Simulation summary

r²SCAN run on C15 NbCo2 (Fd-3m), As substituting for Co, 1 in 16 finished: density of states within about 0.4 eV of the Fermi level = 1.322 states/eV per atom
r²SCAN + spin-orbit coupling run on FePd6Ga (P4/mmm, #123) finished: magnetic anisotropy energy = -0.15 meV per magnetic atom, spin magnetisation = 0.47 T
HSE run on monoclinic HfO2 (P21/c), La on Hf's site next to S on O's site (remark: the host may rearrange around La_Hf–S_O(+3); a level of La_Hf–S_O may be missing) finished: transition level above valence band (+3/+1) = 1.70 eV, transition level below conduction band (+3/+1) = 3.99 eV
r²SCAN run on CaNiGa3 (Cmcm, #63) finished: resistivity times mean free path along worst axis = 21.0 ×10⁻¹⁶ Ω m²
r²SCAN run on CuAgZn6 (P4/mmm, #123) finished: nearest neighbours (Cu–Zn) = 2.54 Å, nearest neighbours (Zn–Zn) = 2.63 Å, nearest neighbours (Ag–Zn) = 2.72 Å
r²SCAN shifted to the HSE06 gap run on Ag2GeS3 (Cc, #9) finished: calculated onset above band gap = 0.11 eV, onset of direct absorption at 10 per μm = 2.39 eV, direct absorption at 589 nm = 5.2 per μm, efficiency of an ideal solar cell 0.5 μm thick by direct absorption = 27.8 %
EAM (force field) run on Co2Pd2Ni3 (C2/m) finished: shear modulus (Hill average) = 53.97 GPa, Young's modulus (Hill average) = 145.5 GPa, Poisson's ratio (Hill average) = 0.348, longitudinal speed of sound in a polycrystal = 4.864 km/s, transverse speed of sound in a polycrystal = 2.347 km/s, elastic Debye temperature = 340.5 K
r²SCAN with HSE06 band edges run on a-Al2O3 covered by largely disordered NbY, with 4.5 interfacial O atoms per nm² (remark: a learned potential made the glass; doubtful) finished: hole barrier = 5.253 eV
r²SCAN run on Ba3AlGe3 (Imm2, #44) finished: interband ε2 (3 eV) = 14, interband ε2 (5 eV) = 6.4
r²SCAN run on Gd5Si4 (Pnma, #62) finished: calculated band gap = 0.00 eV
HSE run on TiFeRhAl(110) surface (F-43m, #216), outermost layer TiFeRhAl, subsurface TiFeRhAl, from the bulk band edges finished: surface electron affinity = 3.33 eV
r²SCAN run on ZrZnGa (P6_3/mmc, #194) finished: reflectance (450 nm) = 44 %, reflectance (550 nm) = 48 %, reflectance (633 nm) = 51 %, reflectance (650 nm) = 51 %
r²SCAN+rVV10 run on NpSnCl6 (R-3, #148) finished: energy above hull = 53 meV/atom, cohesive energy = 3.84 eV/atom, density = 4.08 g/cm³, formation energy with spin-orbit coupling = -1.804 eV/atom
r²SCAN run on LaIr2Ge2 (P4/nmm, #129) finished: percent change of axes for 1 percent of volume (a) = 0.34, percent change of axes for 1 percent of volume (c) = 0.31
r²SCAN run on Y3GeSe2 (P-3m1, #164) finished: unscreened plasma energy of free electrons = 3.94 eV, least unscreened plasma energy over polarisations = 3.80 eV, lowest plasmon = 16.10 eV, sunlight absorbed by an opaque piece = 61 %, daylight through a 10 nm film = 45 %, width of hyperbolic range = 0.00 eV
r²SCAN run on La3MnCo8 (R3m, #160) finished: field gradient Vzz (Mn) = 1.57 ×10²¹ V/m², field gradient's asymmetry (Mn) = 0.00, quadrupole coupling size (Mn) = 12.6 MHz, highest NQR line (Mn) = 3.77 MHz
SevenNet-l3i5 (machine-learned potential) run on Ag7Al3 (C2/m), +2.25% shear strain between [001] and [010] finished: energy relative to the unstrained cell = 0.469 meV/atom, shear stress = 0.387 GPa
GAM run on Zr3Mn2Zn(101) surface (P4/mmm, #123), 12.1 Å film (remark: doubtful: it includes the strain energy of another functional's geometry) finished: surface energy = 1.62 J/m2
HSE run on BaNd2O4 (Pnma, #62) (remark: 4f levels left out) finished: calculated least direct gap = 4.54 eV
HSE run on Na3I2Cl (Immm, #71) finished: calculated band gap = 4.63 eV
r²SCAN+rVV10 run on chalcopyrite AgInSe2 (I-42d) finished: electron effective mass = 0.07 m_e
r²SCAN run on Sc2AgGa9 (P4/mmm, #123) finished: plasma frequency = 5.57 eV, rms Fermi velocity = 7.46 ×10⁵ m/s, resistivity times mean free path = 12.7 ×10⁻¹⁶ Ω m², lowest plasma frequency = 5.08 eV, highest plasma frequency = 5.80 eV, resistivity times mean free path along best axis = 12.1 ×10⁻¹⁶ Ω m²
AM05 run on Li2AgAsSeS3 (Cm, #8), +2.4% biaxial strain in the (100) plane finished: calculated smallest direct gap = 1.636 eV
r²SCAN run on Mn4P6ON12 (I-43m, #217) finished: nearest neighbours (P–N) = 1.63 Å, nearest neighbours (Mn–O) = 2.08 Å
HSE run on Sr2In2O5 (C2/m), Li on Sr's site (remark: further charges may be stable) finished: transition level above valence band (+1/0) = 0.09 eV, transition level below conduction band (+1/0) = 2.94 eV, transition level above valence band (0/-1) = 0.69 eV, transition level below conduction band (0/-1) = 2.34 eV
r²SCAN run on CaYAgSn (F-43m) finished: formation energy = -0.59 eV/atom
HSE06 + spin-orbit coupling run on Sr5Bi2O2 (P4/mmm, #123), free holes finished: Seebeck coefficient at 900 K (doping 1e+18 per cm³) = 352 μV/K, Seebeck coefficient at 900 K (doping 1e+19 per cm³) = 304 μV/K, Seebeck coefficient at 900 K (doping 1e+20 per cm³) = 152 μV/K
HSE06 + spin-orbit coupling run on InAsS (P2_1/m, #11), free holes finished: highest power factor over relaxation time (900 K) = 14 ×10¹⁰ W/(m K² s)
r²SCAN run on LaCoPN (P4/nmm, #129) finished: states at the Fermi level per eV per atom of its element (La 5d) = 0.38, states at the Fermi level per eV per atom of its element (La 4f) = 0.093, states at the Fermi level per eV per atom of its element (Co 3d) = 0.63, states at the Fermi level per eV per atom of its element (P 3p) = 0.18, states at the Fermi level per eV per atom of its element (N 2p) = 0.10
r²SCAN + spin-orbit coupling run on IrPTe (Pbca, #61) (remark: The undoped crystal's own electrons and holes change the coefficient by 10 μV/K or more up to 10¹⁸ per cm³ at 900 K, and the second set's often at heavier doping and lower temperature too. Those values hang on the gap, and on giving electrons and holes the same relaxation time. r2SCAN usually makes a gap too narrow. HSE06 gives these bands a gap of 1.54 eV) finished: undoped carriers of each sign (600 K) = 3.6e+15 per cm³, undoped carriers of each sign (900 K) = 2.4e+17 per cm³
HSEsol run on Pb3SnSeTe3 (P4/mmm, #123) finished: volume = 31.5 Å³/atom
r²SCAN+rVV10 run on RbAgTmCl5 (C2/c) (remark: 4f levels left out) finished: energy above hull = 44 meV/atom, density = 3.86 g/cm³